TaMoTe4 (Pmn2_1); r2SCAN+rVV10; energy of formation -0.36 eV/atom
Nb4MoRu3 (Pmmm); DFT-r2SCAN; energy of formation -0.26 eV/atom
Ti3Mn6Al2Si2 (R-3m); DFT-PBEsol; energy of formation -0.43 eV/atom
Cs3RbK2Cl6 (C2/m); r2SCAN+rVV10; energy of formation -2.28 eV/atom
ZrFe4Si2 (P42/mnm); rVV10 (remark: doubtful: it includes the strain energy of another functional's geometry); energy of formation -0.43 eV/atom
Ti4MoGe3 (I4/mcm); DFT-r2SCAN; energy of formation -0.66 eV/atom
AcAlNpO6 (P312); DFT-r2SCAN; energy of formation -3.32 eV/atom
YAu2O4 (I4_1/a); DFT-PBEsol; energy of formation -1.37 eV/atom
RuIr (Pmma); DFT-PBEsol; energy of formation -0.05 eV/atom
Ir3Au (P4/mmm); PET-OMat-S (machine-learned potential); energy of formation 0.18 eV/atom
Ta2MnC (P6_3/mmc); DFT-r2SCAN; energy of formation -0.34 eV/atom
CaRuIrGa2 (P4/nmm); DFT-r2SCAN; energy of formation -0.47 eV/atom
ordered Hf0.5Zr0.5SnTe4 (I-4m2); DFT (LDA); energy of formation -0.27 eV/atom
Y12Co6Au (Im-3); DFT-r2SCAN; energy of formation -0.13 eV/atom
Ca4Pt3 (R-3m); PET-OMat-S (machine-learned potential); energy of formation -0.83 eV/atom
Fe5Co3 (Cmmm); DFT-r2SCAN; energy of formation -0.18 eV/atom
Ba2Au4In3Ge (P-4m2); DFT-r2SCAN; energy of formation -0.59 eV/atom
Hf6ZnBi2 (P-62m); SevenNet-0 (machine-learned potential); energy of formation -0.16 eV/atom
CaAl2HfO6 (Pbcn); DFT-r2SCAN; energy of formation -3.45 eV/atom
Si2CGe (I-42d); MS2 (remark: doubtful: it includes the strain energy of another functional's geometry); energy of formation 0.14 eV/atom
HfZr2SnTe8 (P2/m); rVV10; energy of formation -0.61 eV/atom
Ti3CuC (Pm-3m); DFT-r2SCAN; energy of formation -0.43 eV/atom
FePd2Cu5 (Pbam); DFT-r2SCAN; energy of formation -0.06 eV/atom
ordered Cs1.5Rb0.5MgBr4 (P-3m1); r2SCAN+rVV10; energy of formation -1.86 eV/atom
LaCeN2I (P2_1/m); r2SCAN+rVV10; energy of formation -1.80 eV/atom
CsCl-type TmCd (Pm-3m); OFR2; energy of formation -0.33 eV/atom
Rb2InCuCl6 (Fm-3m); DFT (LDA) (remark: doubtful: it includes the strain energy of another functional's geometry); energy of formation -1.51 eV/atom
Sr2Zn4AlInSi2 (C2); r2SCAN+SOC; energy of formation -0.35 eV/atom
Ta2Ni (P4/nmm); DFT-r2SCAN; energy of formation -0.13 eV/atom
TiNbC (R-3m); DFT-r2SCAN; energy of formation -0.63 eV/atom
ThFe4Al8 (I4/mmm); DFT-r2SCAN; energy of formation -0.35 eV/atom
PtI3 (P321); DFT-r2SCAN (remark: doubtful: it includes the strain energy of another functional's geometry); energy of formation -0.17 eV/atom; vs expt.: PtI3 (phase not stated): formation enthalpy = -36.4 kJ/mol (298 K)